Calculated properties

| crystal | symmetry | functional | result |
|---|---|---|---|
| Ni3Co3GeP2 | P-62m | DFT-LDA | conventional cell volume 95.85 Å³; number of formula units Z 1 |
| Al5GaP5Sb | P3m1 | GFN1-xTB (tight binding) | conventional cell volume (12 atoms) 266.7 Å³ |
| SnHgAgLiS3Te | P1 | PET-OMat-S (machine-learned potential) | conventional cell volume (8 atoms) 211.8 Å³ |
| Bi3Sc4SbSe4 | I4mm | PET-OMat-S (machine-learned potential) | conventional cell volume 611.6 Å³; number of atoms in the cell 24 |
| Al6Ta3Hf2 | Cmmm | PET-OMAD-S (machine-learned potential) | conventional cell volume (Z = 2) 372.2 Å³ |
| full-Heusler Co2TiGe | - | DFT (r2SCAN) | conventional cell volume 195.5 Å³; number of atoms in the cell 16 |
| Ba3Ga3Ge2SbO14 | P321 | DFT (r2SCAN) | conventional cell volume 336.0 Å³; number of formula units Z 1 |
| HgKF3 | R3m | DFT (r2SCAN) | conventional cell volume (hexagonal axes) 290.2 Å³; number of atoms in the cell 15 |
| SnNiPt5Pd | Pmmm | SevenNet-0 (machine-learned potential) | conventional cell volume (8 atoms) 125.3 Å³ |
| V2TiHfO8 | P1 | PET-OMat-S (machine-learned potential) | conventional cell volume 132.9 Å³; number of atoms in the cell 12; volume per atom 11.08 Å³ |
| Al4W2NbTa2 | C2/m | PET-OMAD-S (machine-learned potential) | conventional cell volume (Z = 2) 289.6 Å³ |
| inverse perovskite Ba3SiO | - | r2SCAN+rVV10 | conventional cell volume 608.1 Å³; number of formula units Z 4 |
| Zr11C8 | C2/m | DFT (r2SCAN) | conventional cell volume (Z = 2) 622.1 Å³ |
| Gd2Sb | I4/mmm | r2SCAN+rVV10 | conventional cell volume 345.2 Å³; number of formula units Z 4; volume per atom 28.77 Å³ |
| MnV4 | I4/m | HISS | conventional cell volume 123.1 Å³; number of formula units Z 2 |
| kappa-Fe3AlC | Pm-3m | PET-OMat-S (machine-learned potential) | conventional cell volume 52.10 Å³; number of atoms in the cell 5 |
| PbSn2Si5 | Cm | LAK | conventional cell volume (Z = 2) 427.3 Å³ |
| NaCaSbO4 | Pmc21 | DFT (r2SCAN) | conventional cell volume 177.5 Å³; number of formula units Z 2 |
| Pt3Co3ReMn2V3 | P-1 | PET-OMat-S (machine-learned potential) | conventional cell volume 154.2 Å³; number of formula units Z 1 |
| VCr7 | Pm-3 | DFT (r2SCAN) | conventional cell volume 93.56 Å³; number of atoms in the cell 8 |
| Pd2Th | I4/mmm | DFT (r2SCAN) | conventional cell volume 251.3 Å³; number of formula units Z 4 |
| W5TiTa2 | Pmm2 | DFT (r2SCAN) | conventional cell volume 133.3 Å³; number of atoms in the cell 8 |
| silver titanate (Ag2TiO3) | Cmcm | r2SCAN+U | conventional cell volume 385.2 Å³; number of atoms in the cell 24; volume per atom 16.05 Å³ |
| GaPdTi6N2 | Fm-3m | DFT (r2SCAN) | conventional cell volume (Z = 4) 548.0 Å³; volume per atom 13.70 Å³ |